* Ru2Rh intermetallic in R32, rhombohedral: rMS-RPBEl volume of the unit cell (hexagonal axes) 243.4 Å³, number of atoms in the cell 18
* B2 YIr in Pm-3m: HSE06 cell volume (2 atoms) 39.53 Å³
* titanium niobium nickel silicide TiNbNiSi3 in Amm2, orthorhombic: BEEF-vdW conventional cell volume (Z = 2) 170.3 Å³
* RuO3 in R-3c: r2SCAN cell volume V (hexagonal axes) 262.6 Å³, number of atoms in the cell 24